DFT results

Calculations on a dilute Hg solute in Pt2Si in I4/mmm with DFT-r2SCAN yield a dissolution energy of mercury of 1.23 eV, an enthalpy of solution of Hg at saturation of 1.37 eV, a Hg solute misfit volume ΔV of 12.2 Å3 and a Hg–vacancy binding energy of -0.19 eV.